DFT results

Gd2Mo3O12 (#32), neutral O monovacancy / r2SCAN meta-GGA / change in total cell magnetization due to one vacancy: 0.00 Bohr magnetons
BLiO12Si5 (#1), neutral Si monovacancy / r2SCAN meta-GGA / change in total cell magnetization due to one vacancy: 0.00 Bohr magnetons
FeO6Sr2Ti (#123), neutral O monovacancy / r2SCAN+U / change in total cell magnetization due to one vacancy: 2 Bohr magnetons